We ran our DFT code (r²SCAN) on SnS, doped with 10^16.3 cm⁻³ Na, grown at 400 °C with anion share 1 and found that its base-10 logarithm of the hole concentration per cm³ is 19.78, its acceptor level above the valence band maximum is 0.00141 eV and its dopant supersaturation is -0.657 eV.

When SnSe, doped with 10^20.25 cm⁻³ Na, grown at 495 °C with anion share 0.7 is calculated with HSE (33% exact exchange) defect energies in mass action, the base-10 logarithm of the hole concentration per cm³ is 20.20 and the dopant supersaturation is 0.237 eV.

When germanium (dopant: gallium, concentration: 10^20.27 atoms/cm³, growth temperature: 800 °C) is calculated with VASP (PBEsol with hybrid band edges), the base-10 logarithm of the hole concentration per cm³ is 20.27.

We ran our DFT code (r²SCAN) on MoTe2 with 10^20.52 niobium dopant atoms per cubic centimetre, synthesized at 800 °C with the anion share set to 0.3 and found that its base-10 logarithm of the hole concentration per cm³ is 20.52, its acceptor level above the valence band maximum is 0.0649 eV, its log10 of the solubility limit in cm⁻³ is 21.07 and its dopant supersaturation is -0.256 eV.

We ran our DFT code (r²SCAN) on InSe with dopant densities of 10^17.28 cm⁻³ for Cd and 10^20.5 cm⁻³ for Te after growth at 650 °C with anion share 0.71 and found that its base-10 logarithm of the hole concentration per cm³ is 17.17, its log10 of the compensating charge density in cm⁻³ is 15.78, its log10 of the solubility limit in cm⁻³ is 18.29 and its dopant supersaturation is -0.170 eV.

When GaSe with dopant densities of 10^18.05 cm⁻³ for Cd and 10^20.7 cm⁻³ for Te after growth at 900 °C with anion share 1 is calculated with HSE06 defect energies in mass-action equilibrium, the base-10 logarithm of the hole concentration per cm³ is 16.45 and the log10 of the compensating charge density in cm⁻³ is 15.77.

We ran HSE (33% exact exchange) defect energies in mass action on GaAs with 10^19.12 zinc dopant atoms per cubic centimetre, synthesized at 1000 °C with the anion share set to 0.45 and found that its base-10 logarithm of the hole concentration per cm³ is 19.12 and its log10 of the compensating charge density in cm⁻³ is 14.28.

We ran our DFT code (r²SCAN) on a MoS2–WS2 alloy (5% WS2) with niobium and oxygen doping levels of 10^20.6 and 10^16.3 cm⁻³, respectively, grown at 1100 °C (anion share 0, hydrogen pressure 10^−4 bar) and post-annealed at 675 °C (remark: hydrogen from H2 or its compound with the anion, whichever gives it the lower chemical potential) and found that its base-10 logarithm of the hole concentration per cm³ is 20.60, its log10 of the solubility limit in cm⁻³ is 20.29 and its dopant supersaturation is 0.206 eV.

We ran VASP (PBEsol with hybrid band edges) on silicon (dopant: boron, concentration: 10^15 atoms/cm³, growth temperature: 850 °C) and found that its base-10 logarithm of the hole concentration per cm³ is 15.00 and its dopant supersaturation is -1.10 eV.

We ran VASP (PBEsol) on ZnTe with 10^19.86 arsenic dopant atoms per cubic centimetre, synthesized at 1000 °C with the anion share set to 0.32 and found that its base-10 logarithm of the hole concentration per cm³ is 19.86, its log10 of the compensating charge density in cm⁻³ is 15.15, its log10 of the solubility limit in cm⁻³ is 20.42 and its dopant supersaturation is -0.326 eV.

We ran HSE (33% exact exchange) defect energies in mass action on GaAs with 10^17.5 cadmium dopant atoms per cubic centimetre, synthesized at 675 °C with the anion share set to 0.4 and found that its base-10 logarithm of the hole concentration per cm³ is 17.42 and its dopant supersaturation is -0.351 eV.

We ran VASP (PBEsol with hybrid band edges) on GaAs-based alloy (AlAs fraction: 30%, dopant: Mg, doping level: 10^16.5/cm³, growth temp.: 800 °C, anion share: 0.05) and found that its base-10 logarithm of the hole concentration per cm³ is 16.49, its log10 of the compensating charge density in cm⁻³ is 12.57 and its dopant supersaturation is -0.634 eV.